We ran r²SCAN+rVV10 on LaNbSe4 (P-1, triclinic) and found that its conventional cell volume is 1763 Å³ and its number of atoms in the cell is 72.

When Cu2HgSiS4 (Pc, monoclinic) is calculated with HSE06, the conventional cell volume (16 atoms) is 314.0 Å³.

When BaAu2As4 (Fddd, orthorhombic) is calculated with r2SCAN, the volume of the unit cell (Z = 8) is 1489 Å³.

We ran PET-OMat-S (machine-learned potential) on Co2PtAl (Pmmm) and found that its unit cell volume is 51.09 Å³ and its number of formula units Z is 1.

When TiNbAu (P4/nmm) is calculated with r2SCAN, the volume of the unit cell (6 atoms) is 103.4 Å³.

We ran r2SCAN on FeCo2Sn3 (Pmma, orthorhombic) and found that its cell volume V (Z = 2) is 210.2 Å³.

We ran optB86b-vdW on Ga3AlAs4 (P3m1, trigonal) and found that its unit cell volume is 185.9 Å³, its number of formula units Z is 1 and its volume per atom is 23.24 Å³.

When ZrIrSn (P-62m, hexagonal) is calculated with r2SCAN, the cell volume V (9 atoms) is 173.5 Å³ and the volume per atom is 19.28 Å³.